Computed values

La6IrRhO14 (C2/m, #12) by HSE06 hybrid DFT (remark: another spin order may be lower) → net moment 4.00 μB per formula unit
Pb3Be3(TeO6)(PO4)2 (P321, #150) by r2SCAN+rVV10 → net moment 0.00 μB per formula unit
KHfS2 (R-3m) by DFT (PBE) → net moment 0.00 μB per formula unit
Cr2Si2O7 (C2/m, #12) by r2SCAN+U → net moment 0.00 μB per formula unit
NbCo2Zn (Fm-3m, #225) by r2SCAN+rVV10 → net moment 0.00 μB per formula unit
RbCaVCl6 (P312, #149) by mBEEF (remark: another spin order may be lower) → net moment 2.00 μB per formula unit
Y2MnPd3Si4 (P-4m2, #115) by r2SCAN meta-GGA → net moment 0.00 μB per formula unit
cinnabar-type HgSe (P3121) by r2SCAN meta-GGA → net moment 0.00 μB per formula unit
CsGeVO4 (Pnma, #62) by r2SCAN meta-GGA (remark: another spin order may be lower) → net moment 2.00 μB per formula unit
LiIrP2 (P6_3/mmc, #194) by r2SCAN meta-GGA → net moment 0.00 μB per formula unit
BeCN2 (Amm2, #38) by r2SCAN+rVV10 → net moment 0.00 μB per formula unit
Ni(BrO3)2 (P3, #143) by r2SCAN+U (remark: the magnetic order is undecided) → net moment 2.00 μB per formula unit